Calculated properties

Crystal, Space group, Theory, Correction by AFQMC to the cohesive energy [eV per atom]
thortveitite-type Cd2As2O7, C2/m, AFQMC on cohesion (against r2SCAN), 0.04
monoclinic PtAgO2, P2/m, AFQMC on cohesion (against r2SCAN), -0.03